First-principles data

1. P4/mmm TaRu(101)/P6<sub>3</sub>/mmc Sc<sub>2</sub>O<sub>2</sub>S(0001) interface: r²SCAN+rVV10 shortest distance across 2.04 Å, interface dipole 0.985 eV
2. P-42<sub>1</sub>c Pd<sub>4</sub>Se(100)/P-3c1 Mg<sub>4</sub>Ta<sub>2</sub>O<sub>9</sub>(0001) interface: r²SCAN+rVV10 shortest distance across 2.15 Å, interface dipole 1.43 eV